With r²SCAN+rVV10, we obtain for CsSmCdTe3 (space group Cmcm, No. 63) an elastic constant (C11) of 49.6 GPa, an elastic constant (C12) of 13.1 GPa, an elastic constant (C13) of 9.9 GPa, an elastic constant (C22) of 25.7 GPa, an elastic constant (C23) of 9.4 GPa and an elastic constant (C33) of 62.5 GPa. Calculations on YMg4S5 (space group I4/mmm, No. 139) with r2SCAN yield an elastic constant (C11) of 156 GPa, an elastic constant (C12) of 51.9 GPa, an elastic constant (C13) of 37.2 GPa, an elastic constant (C33) of 150 GPa, an elastic constant (C44) of 28.2 GPa and an elastic constant (C66) of 70.0 GPa.